DFT results

Calculations on C₁₂H₈S₄ [P1̄] with r2SCAN+rVV10 yield a C_V at 50 K of 58 J/(mol K), a C_V at 100 K of 103 J/(mol K), a C_V at 200 K of 180 J/(mol K), a C_V at 298 K of 247 J/(mol K), a C_V at 600 K of 396 J/(mol K) and a C_V at 1000 K of 485 J/(mol K). Calculations on P₂S₇ [P1̄] with r2SCAN+rVV10 yield a C_V at 50 K of 51.3 J/(mol K), a C_V at 100 K of 100.8 J/(mol K), a C_V at 200 K of 159.3 J/(mol K), a C_V at 298 K of 186.3 J/(mol K), a C_V at 600 K of 213.3 J/(mol K) and a C_V at 1000 K of 220.5 J/(mol K). Calculations on Pb₂As₃O₆Br [P2₁/m] with r²SCAN yield a C_V at 50 K of 90 J/(mol K), a C_V at 100 K of 148 J/(mol K), a C_V at 200 K of 212 J/(mol K), a C_V at 298 K of 246 J/(mol K), a C_V at 600 K of 282 J/(mol K) and a C_V at 1000 K of 293 J/(mol K). Calculations on AgMgPO₄ [I4̄] with r²SCAN yield a C_V at 50 K of 32.9 J/(mol K), a C_V at 100 K of 59.5 J/(mol K), a C_V at 200 K of 97.3 J/(mol K), a C_V at 298 K of 120.4 J/(mol K), a C_V at 600 K of 154.0 J/(mol K) and a C_V at 1000 K of 165.9 J/(mol K). Calculations on Yb2IrIn8 [P4/mmm] with r²SCAN yield a C_V at 50 K of 147 J/(mol K), a C_V at 100 K of 229 J/(mol K), a C_V at 200 K of 262 J/(mol K), a C_V at 298 K of 268 J/(mol K), a C_V at 600 K of 273 J/(mol K) and a C_V at 1000 K of 274 J/(mol K). Calculations on tetragonal LiNH₂ with r²SCAN yield a C_V at 50 K of 5.2 J/(mol K), a C_V at 100 K of 18.0 J/(mol K), a C_V at 200 K of 42.4 J/(mol K), a C_V at 298 K of 55.6 J/(mol K), a C_V at 600 K of 72.0 J/(mol K) and a C_V at 1000 K of 81.2 J/(mol K). With r²SCAN, we obtain for Sr₂GeAsN [P2₁/m] a C_V at 50 K of 41.5 J/(mol K), a C_V at 100 K of 78.5 J/(mol K), a C_V at 200 K of 105.0 J/(mol K), a C_V at 298 K of 114.0 J/(mol K), a C_V at 600 K of 121.5 J/(mol K) and a C_V at 1000 K of 123.5 J/(mol K). With r²SCAN, we obtain for Mg2Cr3TiS8 [R-3m] a C_V at 50 K of 45 J/(mol K), a C_V at 100 K of 146 J/(mol K), a C_V at 200 K of 266 J/(mol K), a C_V at 298 K of 307 J/(mol K), a C_V at 600 K of 337 J/(mol K) and a C_V at 1000 K of 344 J/(mol K). Calculations on LiH₂PO₃ [Pna2₁] with r²SCAN yield a C_V at 50 K of 16.8 J/(mol K), a C_V at 100 K of 37.8 J/(mol K), a C_V at 200 K of 67.9 J/(mol K), a C_V at 298 K of 90.3 J/(mol K), a C_V at 600 K of 130.2 J/(mol K) and a C_V at 1000 K of 151.2 J/(mol K). Calculations on SrGe₂O₅ [Cmce] with r²SCAN yield a C_V at 50 K of 23.2 J/(mol K), a C_V at 100 K of 60.0 J/(mol K), a C_V at 200 K of 114.4 J/(mol K), a C_V at 298 K of 146.4 J/(mol K), a C_V at 600 K of 182.4 J/(mol K) and a C_V at 1000 K of 192.8 J/(mol K). With r2SCAN+U, we obtain for TiV3O8 [P1] a C_V at 50 K of 17 J/(mol K), a C_V at 100 K of 72 J/(mol K), a C_V at 200 K of 166 J/(mol K), a C_V at 298 K of 217 J/(mol K), a C_V at 600 K of 272 J/(mol K) and a C_V at 1000 K of 289 J/(mol K). Calculations on TiAl2 [I41/amd] with r²SCAN yield a C_V at 50 K of 5.1 J/(mol K), a C_V at 100 K of 27.0 J/(mol K), a C_V at 200 K of 55.5 J/(mol K), a C_V at 298 K of 65.1 J/(mol K), a C_V at 600 K of 72.3 J/(mol K) and a C_V at 1000 K of 73.8 J/(mol K). With r²SCAN, we obtain for CaAuAs [P63/mmc] a C_V at 50 K of 34.5 J/(mol K), a C_V at 100 K of 57.0 J/(mol K), a C_V at 200 K of 69.3 J/(mol K), a C_V at 298 K of 72.3 J/(mol K), a C_V at 600 K of 74.1 J/(mol K) and a C_V at 1000 K of 74.7 J/(mol K). Calculations on TlDyTe₂ [R3̄m] with r2SCAN+rVV10 yield a C_V at 50 K of 63.6 J/(mol K), a C_V at 100 K of 87.6 J/(mol K), a C_V at 200 K of 96.4 J/(mol K), a C_V at 298 K of 98.4 J/(mol K), a C_V at 600 K of 99.2 J/(mol K) and a C_V at 1000 K of 99.6 J/(mol K). Calculations on D023-ZrGa₃ with r²SCAN yield a C_V at 50 K of 30.0 J/(mol K), a C_V at 100 K of 67.2 J/(mol K), a C_V at 200 K of 89.6 J/(mol K), a C_V at 298 K of 94.8 J/(mol K), a C_V at 600 K of 98.4 J/(mol K) and a C_V at 1000 K of 99.2 J/(mol K). Calculations on BaMg₅Si₃ [Cmcm] with r²SCAN yield a C_V at 50 K of 48.6 J/(mol K), a C_V at 100 K of 118.8 J/(mol K), a C_V at 200 K of 184.5 J/(mol K), a C_V at 298 K of 204.3 J/(mol K), a C_V at 600 K of 219.6 J/(mol K) and a C_V at 1000 K of 222.3 J/(mol K).